First-principles data

formula & symmetry & system & experiment & theory & result \\
\hline
full-Heusler Ru$_{2}$MnSi & - & - & - & r²SCAN, quasi-harmonic to first order, at constant pressure, with the electrons' part, if any & r2SCAN isobaric heat capacity at 300 K 92.0 J/(mol K) \\
Mn-Ru compound Mn$_{2}$Ru$_{5}$ & C2/c & - & - & DFT-r2SCAN & energy above the hull (EAH) 56 meV/atom; E$_{coh}$ per atom 5.43 eV atom⁻¹; DOS at the Fermi level 0.71 per eV per atom; γ$_{band}$ 11.76 mJ/(mol K²); theoretical density 10.87 g/cm^3 \\
Fe-Zn compound FeZn$_{6}$ & Fm-3m & biaxial ε$_{∥}$ = +1%, (111) plane & - & PBEsol+DMFT & electronic specific heat coefficient 14.154 mJ/(mol K²) \\
CuAu & Pmma & - & CuAu (phase not stated): formation enthalpy = -4.46 kcal/mol (298.15 K); CuAu (tetra-auricupride, P4/mmm): density = 15.03 g/cm³ & DFT-r2SCAN & energy above the hull (EAH) 0.0 meV/atom; E$_{coh}$ per atom 3.71 eV atom⁻¹; DOS at the Fermi level 0.30 per eV per atom; γ$_{band}$ 1.40 mJ/(mol K²); theoretical density 14.87 g/cm^3; ΔE$_{f}$ with SOC -0.065 eV atom⁻¹ \\
Nb-Mn-Co compound Nb$_{2}$MnCo$_{3}$ & P6$_{3}$/mmc & - & - & DFT-r2SCAN & energy above the hull (EAH) 119 meV/atom; E$_{coh}$ per atom 5.12 eV atom⁻¹; DOS at the Fermi level 1.21 per eV per atom; γ$_{band}$ 17.10 mJ/(mol K²); theoretical density 8.75 g/cm^3 \\
copper titanium selenide Cu$_{2}$TiSe$_{3}$ & C2/m & - & - & DFT-r2SCAN & entropy of lattice vibrations at 50 K 22.8 J/(mol K); entropy of lattice vibrations at 100 K 72.0 J/(mol K); entropy of lattice vibrations at 200 K 153.0 J/(mol K); entropy of lattice vibrations at 298 K 207.6 J/(mol K); entropy of lattice vibrations at 600 K 309.0 J/(mol K); entropy of lattice vibrations at 1000 K 385.2 J/(mol K) \\
Ca8Pt2Zn & Cm & - & - & DFT-r2SCAN & energy above the hull (EAH) 65 meV/atom; E$_{coh}$ per atom 3.13 eV atom⁻¹; DOS at the Fermi level 0.71 per eV per atom; γ$_{band}$ 18.5 mJ/(mol K²); theoretical density 3.82 g/cm^3; ΔE$_{f}$ with SOC -0.436 eV atom⁻¹ \\
ZrV3C4 & Pm-3m & - & - & PBEsol+DMFT & electronic specific heat coefficient 11.960 mJ/(mol K²) \\
ZnPo & F-43m & - & - & r²SCAN+rVV10 & Cv (T = 50 K) 25.4 J/(mol K); Cv (T = 100 K) 39.8 J/(mol K); Cv (T = 200 K) 47.0 J/(mol K); Cv (T = 298 K) 48.6 J/(mol K); Cv (T = 600 K) 49.6 J/(mol K); Cv (T = 1000 K) 49.8 J/(mol K) \\
iron cobalt tin nitride FeCo$_{2}$SnN & P4/mmm & - & - & DFT-r2SCAN & energy above the hull (EAH) 169 meV/atom; E$_{coh}$ per atom 4.36 eV atom⁻¹; DOS at the Fermi level 0.27 per eV per atom; γ$_{band}$ 3.15 mJ/(mol K²); theoretical density 8.88 g/cm^3; ΔE$_{f}$ with SOC 0.079 eV atom⁻¹ \\
C$_{8}$H$_{4}$KNO$_{2}$ & P2$_{1}$/c & - & - & r²SCAN+rVV10 & Cv (T = 50 K) 42 J/(mol K); Cv (T = 100 K) 80 J/(mol K); Cv (T = 200 K) 126 J/(mol K); Cv (T = 298 K) 170 J/(mol K); Cv (T = 600 K) 267 J/(mol K); Cv (T = 1000 K) 328 J/(mol K) \\
hexagonal KTi₃Bi₅ & P6/mmm & - & - & r²SCAN+rVV10 & energy above the hull (EAH) 0.0 meV/atom; E$_{coh}$ per atom 3.50 eV atom⁻¹; DOS at the Fermi level 0.50 per eV per atom; γ$_{band}$ 10.53 mJ/(mol K²); theoretical density 7.79 g/cm^3; ΔE$_{f}$ with SOC -0.320 eV atom⁻¹ \\
Rb3CaCr2Br9 & P-3m1 & - & - & r²SCAN+U+rVV10 & energy above the hull (EAH) 41 meV/atom; DOS at the Fermi level 0.07 per eV per atom; γ$_{band}$ 2.6 mJ/(mol K²); theoretical density 4.00 g/cm^3 \\
Ni-Au-In compound NiAuIn & Imma & -0.8% axial strain in the [010] direction & - & PBEsol+DMFT & electronic specific heat coefficient 3.666 mJ/(mol K²) \\
Mg2STe & P3m1 & - & - & PET-OMAD-S (machine-learned potential) & entropy S at T = 298.15 K 135.20 J/(mol K) \\
lithium tin arsenide LiSnAs & R-3m & - & - & r²SCAN+rVV10 & energy above the hull (EAH) 0.0 meV/atom; E$_{coh}$ per atom 3.14 eV atom⁻¹; DOS at the Fermi level 0.04 per eV per atom; γ$_{band}$ 0.24 mJ/(mol K²); theoretical density 5.06 g/cm^3; ΔE$_{f}$ with SOC -0.425 eV atom⁻¹ \\
zirconium vanadium selenide ZrVSe$_{4}$ & C2/m & - & - & PBEsol+DMFT & electronic specific heat coefficient 27.708 mJ/(mol K²) \\
magnesium aluminum sulfide MgAl$_{2}$S$_{4}$ & R-3m & - & - & r²SCAN+rVV10 & Cv (T = 50 K) 22.4 J/(mol K); Cv (T = 100 K) 67.9 J/(mol K); Cv (T = 200 K) 125.3 J/(mol K); Cv (T = 298 K) 148.4 J/(mol K); Cv (T = 600 K) 167.3 J/(mol K); Cv (T = 1000 K) 172.2 J/(mol K) \\
cobalt aluminum germanide Co$_{4}$Al$_{3}$Ge & P4/mmm & biaxial ε$_{∥}$ = -2%, (001) plane & - & PBEsol+DMFT & electronic specific heat coefficient 23.464 mJ/(mol K²) \\
Hf-Ti-Bi compound Hf$_{3}$Ti$_{2}$Bi$_{4}$ & C2/m & - & - & DFT-r2SCAN & energy above the hull (EAH) 86 meV/atom; E$_{coh}$ per atom 4.34 eV atom⁻¹; DOS at the Fermi level 0.61 per eV per atom; γ$_{band}$ 12.87 mJ/(mol K²); theoretical density 11.65 g/cm^3; ΔE$_{f}$ with SOC -0.131 eV atom⁻¹ \\
MgZr3N4 & I4/mmm & - & - & DFT-r2SCAN & Cv (T = 50 K) 12.8 J/(mol K); Cv (T = 100 K) 52.8 J/(mol K); Cv (T = 200 K) 119.2 J/(mol K); Cv (T = 298 K) 154.4 J/(mol K); Cv (T = 600 K) 186.4 J/(mol K); Cv (T = 1000 K) 194.4 J/(mol K) \\
MgSO$_{4}$·5H$_{2}$O & P-1 & - & - & r²SCAN+rVV10 & Cv (T = 50 K) 42 J/(mol K); Cv (T = 100 K) 107 J/(mol K); Cv (T = 200 K) 202 J/(mol K); Cv (T = 298 K) 267 J/(mol K); Cv (T = 600 K) 363 J/(mol K); Cv (T = 1000 K) 420 J/(mol K) \\
La-Mg-Sn compound LaMg$_{2}$Sn$_{2}$ & P4/mmm & - & - & DFT-r2SCAN & energy above the hull (EAH) 55 meV/atom; E$_{coh}$ per atom 3.30 eV atom⁻¹; DOS at the Fermi level 0.38 per eV per atom; γ$_{band}$ 4.55 mJ/(mol K²); theoretical density 5.26 g/cm^3; ΔE$_{f}$ with SOC -0.526 eV atom⁻¹ \\
Y-Ni-Zn compound Y$_{2}$Ni$_{7}$Zn$_{3}$ & P2/m & - & - & DFT-r2SCAN & energy above the hull (EAH) 0.0 meV/atom; E$_{coh}$ per atom 4.14 eV atom⁻¹; DOS at the Fermi level 0.54 per eV per atom; γ$_{band}$ 15.2 mJ/(mol K²); theoretical density 7.75 g/cm^3 \\
titanium vanadium carbide TiVC & Cmmm & - & - & PBEsol+DMFT & electronic specific heat coefficient 4.590 mJ/(mol K²) \\
LaCo2AsN & Cmcm & - & - & DFT-r2SCAN & energy above the hull (EAH) 19 meV/atom; E$_{coh}$ per atom 4.95 eV atom⁻¹; DOS at the Fermi level 0.53 per eV per atom; γ$_{band}$ 6.30 mJ/(mol K²); theoretical density 7.85 g/cm^3 \\
barium rhodium cobalt phosphide BaRhCoP$_{2}$ & I-4m2 & - & - & PBEsol+DMFT & electronic specific heat coefficient 15.970 mJ/(mol K²) \\
yttrium indium oxide Y$_{3}$InO & P4/nmm & - & - & DFT-r2SCAN & energy above the hull (EAH) 54 meV/atom; E$_{coh}$ per atom 5.05 eV atom⁻¹; DOS at the Fermi level 0.31 per eV per atom; γ$_{band}$ 3.65 mJ/(mol K²); theoretical density 5.64 g/cm^3 \\
NbVB8 & C2/m & - & - & PBEsol+DMFT & electronic specific heat coefficient 8.65 mJ/(mol K²) \\
Ca-Y-Al compound Ca$_{3}$YAl$_{8}$ & R3m & - & - & DFT-r2SCAN & energy above the hull (EAH) 8 meV/atom; E$_{coh}$ per atom 3.67 eV atom⁻¹; DOS at the Fermi level 0.41 per eV per atom; γ$_{band}$ 11.5 mJ/(mol K²); theoretical density 2.82 g/cm^3 \\
GaP$_{3}$O$_{9}$ & P2$_{1}$/c & - & - & DFT-r2SCAN & entropy of lattice vibrations at 50 K 13 J/(mol K); entropy of lattice vibrations at 100 K 46 J/(mol K); entropy of lattice vibrations at 200 K 122 J/(mol K); entropy of lattice vibrations at 298 K 191 J/(mol K); entropy of lattice vibrations at 600 K 358 J/(mol K); entropy of lattice vibrations at 1000 K 504 J/(mol K) \\
Ti-Au-Al compound Ti$_{4}$Au$_{3}$Al$_{2}$ & C2/m & - & - & DFT-r2SCAN & energy above the hull (EAH) 87 meV/atom; E$_{coh}$ per atom 4.46 eV atom⁻¹; DOS at the Fermi level 0.55 per eV per atom; γ$_{band}$ 11.70 mJ/(mol K²); theoretical density 9.32 g/cm^3; ΔE$_{f}$ with SOC -0.463 eV atom⁻¹ \\